First-principles data

With r2SCAN meta-GGA, we obtain for the neutral S vacancy (V<sub>S</sub>) in hexagonal Ta<sub>3</sub>FeS<sub>6</sub> (space group No. 182) (S-rich limit) a formation energy before geometry optimization of 3.89 eV and a change in total magnetization of 0.5 μ_B.